DFT results

Calculations on Ca2Zn3CdSe4Te2 [P1] with r²SCAN yield a volume of the unit cell (12 atoms) of 323.9 Å³ and a volume per atom of 26.99 Å³.
Calculations on LaFeNb$_{2}$O$_{7}$Cl [No. 123] with PET-OMat-S (machine-learned potential) yield a unit cell volume of 186.3 Å³ and a number of atoms in the cell of 12.
Calculations on Ti$_{3}$Mn$_{2}$Ru [No. 123] with r²SCAN yield a volume of the conventional unit cell (6 atoms) of 84.18 Å³ and a volume per atom of 14.03 Å³.
With MS2, we obtain for ordered In$_{0.5}$Al$_{0.5}$N [No. 160] a volume of the conventional unit cell (hexagonal axes, 12 atoms) of 154.6 Å³.
With LDA, we obtain for CdSnGe$_{2}$O$_{7}$ [No. 5] a unit cell volume of 278.5 Å³ and a number of atoms in the cell of 22.
With rev-vdW-DF2, we obtain for cubic GeTe [Fm-3m] a volume of the unit cell of 214.9 Å³ and a number of formula units Z of 4.
Calculations on Fe$_{4}$N [No. 221] with rSCAN (remark: doubtful) yield a unit cell volume of 54.51 Å³ and a number of atoms in the cell of 5.
Calculations on ZrSnPtS$_{6}$ [No. 156] with rVV10 yield a conventional cell volume of 197.1 Å³ and a number of atoms in the cell of 9.
Calculations on Ba3Tl2O6 [I4/mmm] with MACE-MPA-0 (machine-learned potential) yield a conventional cell volume (22 atoms) of 421.9 Å³.
Calculations on BaAl2F8 [I-42m] with r²SCAN yield a unit cell volume (22 atoms) of 306.5 Å³.
Calculations on RuAl [No. 67] with HSE06 yield a cell volume V (Z = 8) of 217.6 Å³.
Calculations on Sr$_{2}$FeAsO$_{6}$ [No. 225] with r²SCAN yield a unit-cell volume of 455.6 Å³ and a number of formula units Z of 4.
With r²SCAN, we obtain for NbIrSi [No. 216] a unit-cell volume (12 atoms) of 207.4 Å³.
With r2SCAN+D3, we obtain for Ti2AlN [P63/mmc] a cell volume (Z = 2) of 102.8 Å³.
With PBE, we obtain for Cu$_{2}$MnSnTe$_{4}$ [No. 121] a cell volume V of 477.6 Å³ and a number of formula units Z of 2.
Calculations on Y$_{7}$ScIn$_{4}$N$_{12}$ [No. 139] with r²SCAN yield a unit cell volume (48 atoms) of 662.5 Å³.
Calculations on TaRhB [Cmcm] with r²SCAN yield a unit-cell volume (12 atoms) of 146.3 Å³.
With PBEsol, we obtain for Pt$_{5}$Ni [No. 38] a unit cell volume of 173.6 Å³, a number of formula units Z of 2 and a volume per atom of 14.47 Å³.
Calculations on Np$_{2}$Pd$_{2}$In [No. 127] with PET-OMat-S (machine-learned potential) (remark: not the ground state) yield a unit-cell volume of 226.1 Å³ and a number of formula units Z of 2.
Calculations on ScLaPt$_{2}$Al$_{2}$ [No. 164] with r2SCAN+SOC yield a cell volume (Z = 1) of 121.2 Å³ and a volume per atom of 20.20 Å³.
Calculations on Ca$_{6}$As$_{2}$N [No. 14] with r2SCAN+rVV10 yield a unit cell volume (Z = 2) of 469.1 Å³.
Calculations on NdOsI [No. 164] with vdW-DF-cx yield a volume of the conventional unit cell (6 atoms) of 181.3 Å³.
With r²SCAN, we obtain for Cs$_{2}$GeO$_{3}$ [No. 173] a unit-cell volume of 912.2 Å³, a number of atoms in the cell of 36 and a volume per atom of 25.34 Å³.
Calculations on PdGe$_{7}$Te$_{16}$ [No. 82] with r2SCAN+rVV10 yield a conventional cell volume of 1520 Å³ and a number of formula units Z of 2.